r2SCAN+rVV10 predicts that monoclinic ScSiBi4 (space group No. 12) has a volume of the conventional unit cell of 1451 Å³ and a number of formula units Z of 8.

RPBE gives rhombohedral Cr2(SO4)3 (space group No. 148) a volume of the conventional unit cell (hexagonal axes, Z = 6) of 1363 Å³ and a volume per atom of 13.36 Å³.

optB88-vdW gives trigonal HfZrS3Se (space group No. 156) a volume of the conventional unit cell (6 atoms) of 138.7 Å³ and a volume per atom of 23.12 Å³.

PBEsol gives triclinic Cu2CdSnTe4 (space group No. 1) (remark: doubtful: it relaxed to a cell whose proportions differ from the given one's by over 8%) a volume of the conventional unit cell (Z = 2) of 471.7 Å³ and a volume per atom of 29.48 Å³.

SevenNet-l3i5 (machine-learned potential) gives tetragonal PdCuSb4 (space group No. 123) a volume of the conventional unit cell of 144.6 Å³, a number of atoms in the cell of 6 and a volume per atom of 24.09 Å³.

PBEsol gives FeCoNi (space group I4mm) a volume of the conventional unit cell of 63.92 Å³ and a number of formula units Z of 2.

r2SCAN predicts that orthorhombic SnGe2O6 (space group No. 46) has a volume of the conventional unit cell (36 atoms) of 522.6 Å³.

r2SCAN gives tetragonal PdAu (space group No. 141) a volume of the conventional unit cell of 129.4 Å³, a number of atoms in the cell of 8 and a volume per atom of 16.18 Å³.

r2SCAN predicts that cubic TiNbVW (space group No. 216) has a volume of the conventional unit cell (Z = 4) of 254.2 Å³ and a volume per atom of 15.89 Å³.

r2SCAN gives monoclinic RuSi31 (space group No. 8) a volume of the conventional unit cell (Z = 2) of 1284 Å³.

HSE06 predicts that tetragonal Cd2GeSiP4 (space group No. 82) has a volume of the conventional unit cell (16 atoms) of 349.6 Å³.

HSE06 predicts that tetragonal Zr6Ti4CuAg (space group No. 139) has a volume of the conventional unit cell of 477.4 Å³ and a number of atoms in the cell of 24.

r2SCAN predicts that orthorhombic Mg2PbP2 (space group No. 62) has a volume of the conventional unit cell (Z = 4) of 480.8 Å³.

revPBE gives cubic Bi3AlN4 (space group No. 215) a volume of the conventional unit cell of 152.5 Å³ and a number of atoms in the cell of 8.

r2SCAN+rVV10 gives tetragonal Ta3Te2 (space group No. 139) a volume of the conventional unit cell of 224.0 Å³ and a number of atoms in the cell of 10.

GAM predicts that perovskite Ti3AlC has a volume of the conventional unit cell of 71.50 Å³ and a number of atoms in the cell of 5.

PET-MAD-S 1.6 (machine-learned potential) gives monoclinic KAlSeS (space group No. 5) a volume of the conventional unit cell (Z = 4) of 516.2 Å³.

optB88-vdW predicts that Y2ScPt6Pd3 (space group C2/m) has a volume of the conventional unit cell of 409.7 Å³ and a number of atoms in the cell of 24.

PBEsol gives monoclinic Al5NAs2Sb2 (space group No. 8) a volume of the conventional unit cell of 456.6 Å³, a number of atoms in the cell of 20 and a volume per atom of 22.83 Å³.

PBEsol gives TaIrCu4 (space group F-43m) a volume of the conventional unit cell of 298.0 Å³ and a number of atoms in the cell of 24.

r2SCAN predicts that rhombohedral Mn3CrSe6 (space group No. 148) has a volume of the conventional unit cell (hexagonal axes, 30 atoms) of 634.2 Å³ and a volume per atom of 21.14 Å³.

MACE-MPA-0 (machine-learned potential) predicts that CaCdPd5Zn5 (space group P3m1) has a volume of the conventional unit cell (12 atoms) of 216.3 Å³ and a volume per atom of 18.02 Å³.

MACE-MPA-0 (machine-learned potential) predicts that tetragonal Ru2NiSn (space group No. 123) has a volume of the conventional unit cell of 58.10 Å³, a number of atoms in the cell of 4 and a volume per atom of 14.52 Å³.

HSE06 gives rhombohedral Ca2Fe6O11 (space group No. 166) a volume of the conventional unit cell (hexagonal axes, Z = 3) of 842.5 Å³.

PBE gives rhombohedral Sr2HfZrO6 (space group No. 160) a volume of the conventional unit cell (hexagonal axes, 30 atoms) of 431.9 Å³.

r2SCAN predicts that monoclinic Sc6O5N (space group No. 12) has a volume of the conventional unit cell (Z = 2) of 265.2 Å³.

r2SCAN predicts that orthorhombic K2Mn3S4 (space group No. 72) has a volume of the conventional unit cell of 842.4 Å³, a number of atoms in the cell of 36 and a volume per atom of 23.40 Å³.

PBEsol+D3(BJ) predicts that MgO (space group Fm-3m) has a volume of the conventional unit cell of 74.06 Å³ and a number of atoms in the cell of 8.

r2SCAN+rVV10 gives TaVSbTe6 (space group P-1) a volume of the conventional unit cell of 2160 Å³, a number of atoms in the cell of 72 and a volume per atom of 30.00 Å³.

r2SCAN+U gives monoclinic Al2O3 (space group No. 12) a volume of the conventional unit cell of 736.0 Å³, a number of atoms in the cell of 80 and a volume per atom of 9.200 Å³.

r2SCAN+rVV10 gives C10H10Li2O8S2 (space group P21/c) a volume of the conventional unit cell of 645.1 Å³, a number of formula units Z of 2 and a volume per atom of 10.08 Å³.

r2SCAN+rVV10 gives tetragonal Ti4Ni4In2SbP (space group No. 82) a volume of the conventional unit cell (24 atoms) of 386.2 Å³.